Simulation summary

formula & space group & system & functional & remark & result \\
\hline
Y2PTe & P63/mmc, hexagonal & - & r2SCAN+rVV10 & - & formation energy -1.84 eV atom⁻¹ \\
rhombohedral NaBiO3(0001) deposited on trigonal MgO2H2(0001) & - & - & r2SCAN+rVV10 with HSE06 band edges & - & VBM of the film relative to the substrate -0.296 eV; CBM of the film relative to the substrate -4.20 eV \\
C8H17BrN2 & P21, monoclinic & - & r2SCAN+rVV10 & - & distance between the nearest carbon and hydrogen atoms 1.09 Å; distance between the nearest carbon and nitrogen atoms 1.47 Å; distance between the nearest hydrogen and bromine atoms 2.69 Å \\
NaCu2PSe4 & I-42m & - & r2SCAN & - & electron density-of-states effective mass 0.21 m_e; CB effective density of states at 300 K 2.4e+18 cm^-3; ΔE to next CB 0.83 eV; effective mass of a hole (m*_h) 0.85 m_e; hole density-of-states effective mass 1.4 m_e; effective density of states in the valence band at 300 K 4.2e+19 cm^-3 \\
cubic Ni3Ge(100)/cubic GaP(100) interface & - & - & r2SCAN+rVV10 with HSE06 band edges & this method failed a lab check: a barrier's change between two metals on one substrate & n-type Schottky barrier 1.64 eV; p-type Schottky barrier 0.57 eV \\
LaIr2Ge2 & I4/mmm & - & r2SCAN & - & electric field gradient (EFG) V_zz at lanthanum nuclei -7.49 ×10²¹ V/m²; η of the EFG at La 0.00; magnitude of the La quadrupole coupling constant 37.3 MHz; La NQR frequency ν_NQR (highest line) 8.00 MHz; electric field gradient (EFG) V_zz at germanium nuclei 5.43 ×10²¹ V/m²; η of the EFG at Ge 0.00 \\
Sr3Tl2Pb & Cmmm, orthorhombic & - & r2SCAN & - & intensity reflection coefficient at 450 nm 53 %; intensity reflection coefficient at 550 nm 57 %; intensity reflection coefficient at 633 nm 72 %; intensity reflection coefficient at 650 nm 73 % \\
ScBr3 & R-3, rhombohedral & temp. 600 K & r2SCAN+rVV10 & - & frequency at 50% cumulative lattice thermal conductivity for 100 nm grains 39 cm^-1; frequency at 90% cumulative lattice thermal conductivity for 100 nm grains 114 cm^-1 \\